Simulation summary

With r2SCAN, we obtain for SrPdCuSb2 [P4/nmm, tetragonal] an ε2^inter(0.5 eV) of 90, an ε2^inter(0.75 eV) of 55, an ε2^inter(1 eV) of 29, an ε2^inter(1.25 eV) of 14, an ε2^inter(1.5 eV) of 8.0 and an ε2^inter(2 eV) of 6.4.
Calculations on Cd at the Ge position (Cd_Ge) in zinc-blende Ge0.5Si0.5 with r2SCAN with HSE06 band edges yield an acceptor ionization energy (0/−1) of 0.37 eV, a (0/−1) level's depth below the conduction band minimum of 0.73 eV, a (−1/−2) level relative to the valence band maximum of 0.85 eV and a (−1/−2) level's depth below the conduction band minimum of 0.25 eV.
Calculations on GdS2 [P21/c] with r2SCAN yield a max. phonon frequency of 401 cm^-1, an average phonon frequency ⟨ω⟩ of 193 cm^-1, a Debye temperature from the mean phonon frequency of 370 K, a largest phonon DOS gap of 69 cm^-1, a zero-point vibrational energy (ZPVE) of 35.9 meV atom⁻¹ and a heat capacity per unit mass at constant volume and 298 K of 0.311 J g⁻¹ K⁻¹.
Calculations on RhPdPt4 [Fddd] with r2SCAN yield a closest Pd–Pt contact distance of 2.76 angstrom, a first-neighbor distance r(Pt–Pt) of 2.76 angstrom and a closest Rh–Pt contact distance of 2.76 angstrom.